First-principles data

Ag1 F6 Te1 (space group Fm-3m) | hybrid DFT (HSE06) | enthalpy of formation: -1.77 eV per atom
Pt2 Si2 Y1 (space group I4/mmm) | DFT (r2SCAN) | enthalpy of formation: -1.09 eV per atom
Ni12AlSn3 (space group P4/mmm) | DFT (r2SCAN) | enthalpy of formation: -0.20 eV per atom
Nb2 Ta2 V1 (space group C2/m) | DFT (LDA) | enthalpy of formation: 0.05 eV per atom
Fe1 Ga1 (space group Pm-3m) | PET-OMat-S (machine-learned potential) | enthalpy of formation: -0.04 eV per atom
Au4 Br1 Cl1 K6 (space group I4/mmm) | r2SCAN+SOC | enthalpy of formation: -0.85 eV per atom
F6 Pd1 Sn1 (space group R-3) | r2SCAN+rVV10 | enthalpy of formation: -2.25 eV per atom
C6 Si3 Ta2 W1 (space group P3m1) | vdW-DF3-opt1 | enthalpy of formation: 0.00 eV per atom
Ni4 Si2 Zr3 (space group P-62m) | DFT (r2SCAN) | enthalpy of formation: -0.70 eV per atom
Al1 Cu2 O8 Sc3 (space group R-3m) | LAK (remark: doubtful: it includes the strain energy of another functional's geometry) | enthalpy of formation: -2.81 eV per atom
Ba2 Ge1 O6 Sn1 (space group P-3m1) | DFT (r2SCAN) | enthalpy of formation: -2.32 eV per atom
Fe2CoSn (space group F-43m) | PET-OMat-S (machine-learned potential) | enthalpy of formation: 0.01 eV per atom
C1 O3 Sr1 (space group R3m) | r2SCAN+rVV10 | enthalpy of formation: -2.48 eV per atom [measured: C1 O3 Sr1 (Pnma): formation enthalpy = -1220.1 kJ/mol (298 K)]
Au2 Pd6 Sb1 (space group C2/m) | DFT (r2SCAN) | enthalpy of formation: -0.19 eV per atom
KGeH3 (space group Pnma) | DFT (r2SCAN) | enthalpy of formation: -0.18 eV per atom
Cd3 Hg1 Se4 (space group P-43m) | r2SCAN+rVV10 | enthalpy of formation: -0.60 eV per atom
Na2PbUF8 (space group Pmmm) | r2SCAN+U | enthalpy of formation: -3.32 eV per atom
Fe4 Mn1 V1 (space group P2/c) | DFT (r2SCAN) | enthalpy of formation: 0.02 eV per atom
In1 Pt5 Te1 (space group P4/mmm) | DFT (r2SCAN) | enthalpy of formation: -0.28 eV per atom
PtTe5 (space group P-3m1) | DFT (r2SCAN) | enthalpy of formation: -0.15 eV per atom
Bi1 Cd1 O3 (space group R3) | DFT (r2SCAN) | enthalpy of formation: -1.15 eV per atom
Bi1 Mo2 O10 (space group P21/m) | r2SCAN+rVV10 | enthalpy of formation: -1.48 eV per atom
Mo1 O4 Sr1 (space group P21/c) | r2SCAN+U | enthalpy of formation: -2.62 eV per atom [measured: Mo1 O4 Sr1 (I41/a): formation enthalpy = -1561.1 kJ/mol (298 K)]
spinel Y2CdS4 | r2SCAN+rVV10 | enthalpy of formation: -1.95 eV per atom